DFT (r2SCAN) predicts that Ba4Mn2TaSbO11F [Cm] (remark: not an altermagnet) has a current spin polarization along the optimal direction of 0.00 %, a largest altermagnetic splitting between spin-up and spin-down bands of 0.00 eV and an average AM spin splitting of 0.000 eV.